First-principles data

crystal	symmetry	functional	result
sodium indium gallium sulfide (Na2InGaS4)	I-42m, no. 121	HSE06 hybrid DFT	unit-cell volume 398.6 Å³; number of atoms in the cell 16; volume per atom 24.91 Å³
HoPO4	I41/amd	r2SCAN meta-GGA	unit-cell volume (Z = 4) 282.2 Å³
Al5N2As3	Cm, no. 8	r2SCAN meta-GGA	unit-cell volume 336.2 Å³; number of atoms in the cell 20
Co4AgAl5	P4/mmm	MACE-MPA-0 (machine-learned potential)	unit-cell volume 124.5 Å³; number of atoms in the cell 10